Q: What does r²SCAN+rVV10 with HSE06 band edges give for S on the Mo site in molybdenum sulfide selenide (MoSeS) (P-6m2, #187) (site 1d at 1/3 2/3 0.5)?
A: The transition level above valence band (+1/0) is 0.28 eV, the transition level below conduction band (+1/0) is 0.70 eV, the transition level above valence band (0/-1) is 0.89 eV and the transition level below conduction band (0/-1) is 0.09 eV.

Task: estimate the DFT-HSE06 result for S replacing O in monoclinic tungsten trioxide (P21/c, #14) (site 4e at 0.22 0.04 0.51) (remark: further charges may be stable).
Answer: transition level above valence band (+4/0) 2.44 eV and transition level below conduction band (+4/0) 0.46 eV

Task: estimate the DFT-HSE06 result for a vacancy on the Si sublattice in titanite-type CaAlSiO4F (remark: further charges may be stable).
Answer: transition level above valence band (-2/-3) 3.84 eV, transition level below conduction band (-2/-3) 3.43 eV, transition level above valence band (-3/-4) 4.08 eV and transition level below conduction band (-3/-4) 3.19 eV

Task: estimate the r²SCAN with HSE06 band edges result for a native O interstitial in CdSO4·H2O (P21/c, #14).
Answer: transition level above valence band (+1/0) 1.05 eV, transition level below conduction band (+1/0) 4.57 eV, transition level above valence band (0/-1) 3.16 eV, transition level below conduction band (0/-1) 2.46 eV, transition level above valence band (-1/-2) 4.00 eV and transition level below conduction band (-1/-2) 1.62 eV